r2SCAN+SOC gives p-type conduction in tetragonal double perovskite WZnSr2O6 a maximum S²σ/τ at 300 K of 40 ×10¹⁰ W/(m K² s), a maximum S²σ/τ at 600 K of 74 ×10¹⁰ W/(m K² s) and a maximum S²σ/τ at 900 K of 87 ×10¹⁰ W/(m K² s). HSE06+SOC predicts that holes in cubic Sc2O3 (Ia-3) has a maximum S²σ/τ at 300 K of 20 ×10¹⁰ W/(m K² s), a maximum S²σ/τ at 600 K of 25 ×10¹⁰ W/(m K² s) and a maximum S²σ/τ at 900 K of 26 ×10¹⁰ W/(m K² s).